## Sn$_{4}$O(PO$_{4}$)$_{2}$ (space group No. 14)
DFT-r2SCAN results
mean electron effective mass: 1.70 m_e

## Mg$_{5}$Pd (space group No. 65)
DFT-r2SCAN results
electrons outside the atoms per formula unit: 0.20

## Bi$_{4}$Te$_{3}$S$_{3}$ (space group No. 160), holes
r2SCAN + SOC results
remark: The undoped crystal's own electrons and holes change the coefficient by 10 μV/K or more up to 10¹⁹ per cm³ at 300 K, up to 10²⁰ at 600 K and up to 10²⁰ at 900 K, and the second set's often at heavier doping and lower temperature too. Those values, of which some even have their sign reversed, hang on the gap, and on giving electrons and holes the same relaxation time. r2SCAN usually makes a gap too narrow. HSE06 gives these bands a gap of 0.03 eV
Seebeck coefficient at 300 K (doping 1e+18 per cm³): 28 μV/K
Seebeck coefficient at 300 K (doping 1e+19 per cm³): 121 μV/K
Seebeck coefficient at 300 K (doping 1e+20 per cm³): 83 μV/K

## Nb$_{2}$Ni$_{3}$Ga (space group No. 194)
DFT-r2SCAN results
log moment slope with log volume: 2.77
hydrostatic bulk modulus: 200 GPa

## SrZrPd$_{2}$Sb$_{2}$ (space group No. 164)
DFT-r2SCAN results
nearest neighbours (Pd–Sb): 2.71 Å
nearest neighbours (Zr–Pd): 2.88 Å
nearest neighbours (Sr–Sb): 3.38 Å

## TlBaVO$_{4}$ (001) surface (space group No. 62), outermost layer Ba, subsurface 2 O
DFT-r2SCAN results
surface energy: 0.55 J/m2

## C$_{14}$H$_{20}$CuN$_{4}$O$_{12}$Zn (space group No. 2)
r2SCAN+rVV10 results
nearest neighbours (H–O): 0.98 Å
nearest neighbours (N–H): 1.02 Å
nearest neighbours (H–C): 1.09 Å
nearest neighbours (C–O): 1.24 Å
nearest neighbours (N–Cu): 2.01 Å
nearest neighbours (Zn–O): 2.05 Å

## SbTeSe$_{4}$ (space group No. 10)
r2SCAN+rVV10 results
plasma frequency: 2.62 eV
rms Fermi velocity: 4.34 ×10⁵ m/s
resistivity times mean free path: 32.4 ×10⁻¹⁶ Ω m²
lowest plasma frequency: 2.45 eV
highest plasma frequency: 2.79 eV
resistivity times mean free path along best axis: 28.6 ×10⁻¹⁶ Ω m²

## URh2B2C (space group I4/mmm, #139)
DFT-r2SCAN results
net magnetic moment: 0.00 μB/atom

## In$_{4}$Se$_{3}$S (space group No. 8), temperature: 900, bands: hse06, carriers: electrons, doping: 19
strained cells' levels (r2SCAN, without spin-orbit coupling) results
electrons' deformation potential: 3.7 eV

## HfNiRh$_{2}$ (space group No. 123)
DFT-r2SCAN results
shear modulus: 103 GPa
Young's modulus: 266 GPa
Poisson ratio: 0.29
density: 12.8 g/cm³
hydrostatic bulk modulus: 214 GPa
universal anisotropy index: 0.61

## AgAsS$_{2}$ (space group No. 148)
DFT-r2SCAN results
hole Frohlich coupling: 1.54
hole polaron binding: 34 meV
mean longitudinal polar phonon: 22 meV